Computed values

r2SCAN + SOC predicts that p-type transport in HgCu₂GeTeSe₃ (Cm) (remark: The undoped crystal's own electrons and holes change the coefficient by 10 μV/K or more up to 10¹⁹ per cm³ at 300 K, up to 10²⁰ at 600 K and up to 10²⁰ at 900 K, and the second set's often at heavier doping and lower temperature too. Those values, of which some even have their sign reversed, hang on the overlap, and on giving electrons and holes the same relaxation time. r2SCAN can close a real gap. HSE06 gives these bands a gap of 0.38 eV) has a peak τ-scaled power factor σS²/τ at 300 K of 10 ×10¹⁰ W/(m K² s), a peak τ-scaled power factor σS²/τ at 600 K of 34 ×10¹⁰ W/(m K² s) and a peak τ-scaled power factor σS²/τ at 900 K of 56 ×10¹⁰ W/(m K² s).
r2SCAN + SOC predicts that p-type transport in NH₄VO₂(SO₄)·3H₂O (P2₁) (remark: The holes are so heavy that they may hop rather than move in bands, which the calculation assumes) has a peak τ-scaled power factor σS²/τ at 300 K of 2.0 ×10¹⁰ W/(m K² s), a peak τ-scaled power factor σS²/τ at 600 K of 1.9 ×10¹⁰ W/(m K² s) and a peak τ-scaled power factor σS²/τ at 900 K of 2.0 ×10¹⁰ W/(m K² s).
r2SCAN + SOC predicts that holes in Be4Te3Se (P-4m2) has a maximum S²σ/τ at 300 K for abs(S) ≥ 100 μV/K of 5.1 ×10¹⁰ W/(m K² s).
r2SCAN + SOC predicts that p-type transport in Li₁₄P₂O₃N₆ (P3̄) has a peak τ-scaled power factor σS²/τ at 300 K of 34 ×10¹⁰ W/(m K² s), a peak τ-scaled power factor σS²/τ at 600 K of 44 ×10¹⁰ W/(m K² s) and a peak τ-scaled power factor σS²/τ at 900 K of 45 ×10¹⁰ W/(m K² s).
r2SCAN + SOC gives electrons in MgCd2S3 (Imm2) a peak τ-scaled power factor σS²/τ at 300 K of 1.9 ×10¹⁰ W/(m K² s), a peak τ-scaled power factor σS²/τ at 600 K of 5.1 ×10¹⁰ W/(m K² s) and a peak τ-scaled power factor σS²/τ at 900 K of 9.2 ×10¹⁰ W/(m K² s).
HSE06 + SOC predicts that p-type transport in Cd₃O₂S (Cc) has a peak τ-scaled power factor σS²/τ at 300 K of 7.6 ×10¹⁰ W/(m K² s), a peak τ-scaled power factor σS²/τ at 600 K of 24 ×10¹⁰ W/(m K² s) and a peak τ-scaled power factor σS²/τ at 900 K of 36 ×10¹⁰ W/(m K² s).
r2SCAN + SOC predicts that n-type conduction in ZnRb₂H₄ (Pnma) has a peak τ-scaled power factor σS²/τ at 300 K of 16 ×10¹⁰ W/(m K² s), a peak τ-scaled power factor σS²/τ at 600 K of 36 ×10¹⁰ W/(m K² s) and a peak τ-scaled power factor σS²/τ at 900 K of 53 ×10¹⁰ W/(m K² s).
r2SCAN + SOC gives p-type transport in Ca₃Sr₂P₄ (P2₁/c) (remark: The undoped crystal's own electrons and holes change the coefficient by 10 μV/K or more up to 10¹⁹ per cm³ at 900 K, and the second set's often at heavier doping and lower temperature too. Those values hang on the gap, and on giving electrons and holes the same relaxation time. r2SCAN usually makes a gap too narrow. HSE06 gives these bands a gap of 1.53 eV) a peak τ-scaled power factor σS²/τ at 300 K of 16 ×10¹⁰ W/(m K² s), a peak τ-scaled power factor σS²/τ at 600 K of 31 ×10¹⁰ W/(m K² s) and a peak τ-scaled power factor σS²/τ at 900 K of 35 ×10¹⁰ W/(m K² s).